Simulation summary

monoclinic Ta3Nb4W4 (C2/m) / DFT (r2SCAN) / E_form -0.04 eV per atom
monoclinic CdZn5STe3Se2 (Cm) / AM05 / E_form -0.50 eV per atom
monoclinic C4H9AsO4S (Pc) / DFT-LDA (remark: doubtful: it includes the strain energy of another functional's geometry) / E_form -0.56 eV per atom
La2Cu3AlGe4 (P-4m2) / DFT (r2SCAN) / E_form -0.58 eV per atom
triclinic LaIrO5 (P-1) / DFT (r2SCAN) / E_form -1.65 eV per atom
orthorhombic Ge2Se3S (Fmm2) / DFT-LDA (remark: doubtful: it includes the strain energy of another functional's geometry) / E_form -0.07 eV per atom
monoclinic HgGe2Bi2 (Pm) / r²SCAN+rVV10 / E_form 0.04 eV per atom
tetragonal Ga5N2P2Sb (I-4m2) / hybrid DFT (HSE06) (remark: doubtful: it includes the strain energy of another functional's geometry) / E_form -0.14 eV per atom
monoclinic C16H13NO2S (Cc) / r²SCAN+rVV10 / E_form -0.07 eV per atom
tetragonal VCo2Ga3 (P4/mmm) / hybrid DFT (HSE06) (remark: doubtful: it includes the strain energy of another functional's geometry) / E_form -0.12 eV per atom
rhombohedral LiFe2Rh3O8 (R-3m) / r²SCAN+U / E_form -1.38 eV per atom
Ca2ScZn3 (Cmmm) / DFT (r2SCAN) / E_form -0.27 eV per atom